Simulation summary

tetragonal MgTaCO (#129) by r²SCAN+rVV10, from the Fermi surface → ⟨ħω_p⟩ 5.14 eV
WSe2 with 30% WS2, doped with 10^19.7 cm⁻³ Ta, grown at 950 °C with anion share 0.7 by VASP (PBEsol with hybrid band edges) → log₁₀ of the hole density in cm⁻³ 18.62, supersaturation expressed as a chemical potential difference -0.597 eV